| compound | symmetry | system | theory | remark | result | lab value |
|---|---|---|---|---|---|---|
| CuMg14AlO16 | Pmmm | at 600 K | r2SCAN | - | upper cut-off frequency enclosing 50% of the integrated spectral thermal conductivity κ(ω) for 100 nm grains 203 cm^-1; upper cut-off frequency enclosing 90% of the integrated spectral thermal conductivity κ(ω) for 100 nm grains 476 cm^-1 | - |
| Ge4Si3C | Pm | -3.6% biaxial strain in the (100) plane | GFN1-xTB (tight binding) | doubtful: it relaxed to a cell whose proportions differ from the given one's by over 8% | lowest zone-centre optic mode frequency (negative when imaginary) 59.57 cm^-1 | - |
| W2RhIr5(100) | Amm2 | terminated by WIr3 over WRhIr2 | r2SCAN | - | work function φ 5.43 eV | - |
| tetragonal PbTiO3 | - | Co_{Ti} center, in the growth that favours it most | r2SCAN with HSE06 band edges | - | defect formation energy of the +2 charge state for EF at the valence band edge 1.82 eV; defect formation energy of the +1 charge state for EF at the valence band edge 1.33 eV; defect formation energy of the 0 charge state for EF at the valence band edge 1.34 eV; defect formation energy of the -1 charge state for EF at the valence band edge 1.69 eV; defect formation energy of the -2 charge state for EF at the valence band edge 3.33 eV | - |
| GaCr2Ti2S8 | Imm2 | - | r2SCAN | - | average Bader volume per Ga atom 12.9 Å3; average Bader volume per Cr atom 9.6 Å3; average Bader volume per Ti atom 9.2 Å3; average Bader volume per S atom 24.4 Å3 | - |
| Cs2OsCl6 | I4/mmm | - | r2SCAN+rVV10 | - | E_hull 0.0 meV/atom; E_coh 3.56 eV per atom; density ρ 4.27 g/cm³; ΔEf with SOC -1.567 eV per atom | Cs2OsCl6 (cubic, Fm-3m): density 4.24 g/cm³ |
| La3PuO4Cl4 | Pmm2 | - | r2SCAN | - | magnitude of ms(Pu) with SOC 4.23 Bohr magnetons; total spin moment (SOC included) 4.86 μB per formula unit | - |
| TlAmMo2O8 | P4/nnc | - | r2SCAN | - | E_hull 0.0 meV/atom; E_coh 5.51 eV per atom; density ρ 6.73 g/cm³; ΔEf with SOC -2.305 eV per atom | - |